We ran r2SCAN meta-GGA on Rh3AuAl4 (No. 123) and found that its energy above hull (E_hull) is 42 meV/atom, its cohesion energy is 5.20 eV per atom, its D(EF) is 0.24 per eV per atom, its unenhanced Sommerfeld coefficient γ is 4.48 mJ/(mol K²), its calculated density is 9.15 g/cc and its formation energy E_f calculated with spin–orbit coupling (SOC) is -0.938 eV per atom.
We ran r2SCAN meta-GGA on SrYAu2 (No. 123) and found that its energy above hull (E_hull) is 47 meV/atom, its cohesion energy is 4.03 eV per atom, its D(EF) is 0.75 per eV per atom, its unenhanced Sommerfeld coefficient γ is 7.12 mJ/(mol K²), its calculated density is 9.35 g/cc and its formation energy E_f calculated with spin–orbit coupling (SOC) is -0.863 eV per atom.
When Ta3SiC (No. 63) is calculated with r2SCAN+DMFT at 600 K with a fixed double counting, the magnetic-ion character at the poorer band edge in DMFT, set to 0 if gapless or if a wide band determines the gap is 0.00 % and the electronic heat capacity coefficient by DMFT is 5.15 mJ/(mol K²).
We ran r2SCAN meta-GGA on Sc6SiSe2S3 (No. 12) and found that its energy above hull (E_hull) is 21 meV/atom, its cohesion energy is 5.39 eV per atom, its D(EF) is 0.43 per eV per atom, its unenhanced Sommerfeld coefficient γ is 12.1 mJ/(mol K²) and its calculated density is 4.00 g/cc.
When Ni4InSe8 (No. 216) is calculated with r2SCAN meta-GGA, the energy above hull (E_hull) is 73 meV/atom, the cohesion energy is 3.51 eV per atom, the D(EF) is 0.28 per eV per atom, the unenhanced Sommerfeld coefficient γ is 8.7 mJ/(mol K²) and the calculated density is 5.88 g/cc.
We ran r2SCAN+rVV10 on AgIn3Sn2Se8 (R3m) and found that its energy above hull (E_hull) is 52 meV/atom, its cohesion energy is 3.33 eV per atom, its D(EF) is 0.18 per eV per atom, its unenhanced Sommerfeld coefficient γ is 6.0 mJ/(mol K²), its calculated density is 5.81 g/cc and its formation energy E_f calculated with spin–orbit coupling (SOC) is -0.493 eV per atom.
When Zr5P2Se4 (No. 166) is calculated with r2SCAN+rVV10, the energy above hull (E_hull) is 56 meV/atom, the cohesion energy is 5.91 eV per atom, the D(EF) is 0.27 per eV per atom, the unenhanced Sommerfeld coefficient γ is 7.0 mJ/(mol K²) and the calculated density is 6.05 g/cc.
We ran PBEsol+DMFT on the (100) surface of Y2Pd2Cu3 (No. 12) (4.4 Å slab) and found that its coefficient of the T-linear term in the electronic heat capacity is 7.749 mJ/(mol K²).
When Sc2MgCu2Au2Al (No. 115) is calculated with r2SCAN meta-GGA, the energy above hull (E_hull) is 66 meV/atom, the cohesion energy is 4.04 eV per atom, the D(EF) is 0.49 per eV per atom, the unenhanced Sommerfeld coefficient γ is 9.28 mJ/(mol K²), the calculated density is 8.25 g/cc and the formation energy E_f calculated with spin–orbit coupling (SOC) is -0.561 eV per atom.
We ran r2SCAN, quasi-harmonic to first order, at constant pressure, with the electrons' part, if any on ScTaN2 (No. 194) and found that its heat capacity at constant pressure at 300 K (r2SCAN) is 73.2 J/(mol K).
When Nb3Ga (Pm-3n) is measured, the Sommerfeld coefficient is 46 mJ/(mol K²) (A15). We ran PBEsol+DMFT on A15 Nb3Ga (Pm-3n) and found that its coefficient of the T-linear term in the electronic heat capacity is 18.796 mJ/(mol K²).
When Hf4TaRu5 (No. 123) is calculated with r2SCAN meta-GGA, the energy above hull (E_hull) is 17 meV/atom, the cohesion energy is 7.25 eV per atom, the D(EF) is 0.38 per eV per atom, the unenhanced Sommerfeld coefficient γ is 8.9 mJ/(mol K²), the calculated density is 14.01 g/cc and the formation energy E_f calculated with spin–orbit coupling (SOC) is -0.770 eV per atom.